Calculated properties

Hf₂MnSi₂ (C2/m)
functional: r2SCAN
modulus of the Mn atomic spin moment with SO coupling: 2.60 Bohr magnetons

GdBiO3 (R-3)
functional: r2SCAN and HSE06
high-frequency dielectric constant ε∞: 4.71
ε0 − ε∞: 22.0
refractive index (RI): 2.17
refractive index anisotropy (Δn): 0.072
R (below Eg): 0.136
electronic polarizability volume: 10.5 Å³ per formula unit

V₅Sn (Cmmm)
functional: r2SCAN
density of states within about 0.2 eV of the Fermi energy: 0.864 states/eV per atom

Ta₂RuAl (Immm)
functional: HSE06
minimum optical phonon frequency ω_min at the Γ point (imaginary modes negative): 141.9 cm⁻¹